UNI (P4/nmm); rev-vdW-DF2; conventional cell volume (Z = 2): 140.5 Å³
cubic Sn3N4 (I-43d); MACE-MPA-0 (machine-learned potential); cell volume: 433.8 Å³; number of formula units Z: 4; volume per atom: 15.49 Å³